- threefold vacancy beside Al in polar HfO2 at Δμ(O) = −2 eV: DFT-HSE06 first-electron lattice relaxation energy E_rel 1.18 eV, optical depth of the first trapped electron 2.91 eV, E_binding 1.33 eV